Computed values

Compound  Space group  System  Functional  Result
CaMn<sub>8</sub>S<sub>16</sub>  P-3m1, no. 164  absolute temperature 600 K  r2SCAN+rVV10  cubic forces at classical thermal displacements percent of harmonic 28; four phonon percent of heat carrying phonons scattering 7; tunnelling percent of conductivity 15
KAgO  I4/mmm  N on O's site  hybrid DFT (HSE06)  transition level above valence band (0/-1) 2.51 eV; transition level below conduction band (0/-1) 0.43 eV
KCr2O4  P2/m  -  hybrid DFT (HSE06)  sizes of the largest moments within atomic spheres (Cr) 2.37 μB
Y<sub>2</sub>IrPd<sub>3</sub>Ge<sub>4</sub>  P4mm, no. 99  -  DFT (r2SCAN)  unscreened plasma energy of free electrons 4.49 eV; least unscreened plasma energy over polarisations 2.69 eV; lowest plasmon 15.84 eV; plasmonic quality −ε1/ε2 at 633 nm 0.59; sunlight absorbed by an opaque piece 40 %; daylight through a 10 nm film 44 %
plumboselite (Pb<sub>3</sub>O<sub>2</sub>(SeO<sub>3</sub>))  Cmc2<sub>1</sub>, no. 36  -  r2SCAN+rVV10  electrons per atom (filled shells, Pb 6s) 1.7; band centre from the valence band top (filled shells, Pb 6s) -5.85 eV; electrons per atom (filled shells, Pb 6p) 1.1; band centre from the valence band top (filled shells, Pb 6p) -2.77 eV; electrons per atom (filled shells, Se 4p) 2.1; band centre from the valence band top (filled shells, Se 4p) -5.25 eV
Ag6InSb  P-6m2  -  DFT (r2SCAN)  permittivity at 633 nm (ε1) -19; permittivity at 633 nm (ε2) 16
YZn3Ga2  C2/m  -  DFT (r2SCAN)  interband ε2 (0.5 eV) 45; interband ε2 (0.75 eV) 40; interband ε2 (1 eV) 33; interband ε2 (1.25 eV) 34; interband ε2 (1.5 eV) 34; interband ε2 (2 eV) 29
yttrium sesquitelluride  Fddd, no. 70  -  r2SCAN+rVV10  rms displacement along one axis at 0 K (Y) 0.042 Å; rms displacement along one axis at 0 K (Te) 0.040 Å
MgCdSn<sub>2</sub>P<sub>4</sub>  I-4, no. 82  -  r2SCAN+rVV10  percent change of axes for 1 percent of volume (a) 0.33; percent change of axes for 1 percent of volume (c) 0.33
Tl<sub>2</sub>B<sub>2</sub>Se<sub>7</sub>  C2/c, no. 15  -  r2SCAN and r2SCAN+rVV10  highest polar longitudinal frequency 658 cm-1
HfNb<sub>2</sub>CN<sub>2</sub>  Immm, no. 71  -  r2SCAN+SOC  volume 11.3 Å³/atom
KNa(OH)<sub>2</sub>  I4/mcm, no. 140  -  DFT (r2SCAN)  energy above hull 15 meV/atom; cohesive energy 3.47 eV/atom; density 2.25 g/cm³